Simulation summary

HSE06 run on Sr2AlVO5 [Ima2] finished: calculated direct band gap = 2.60 eV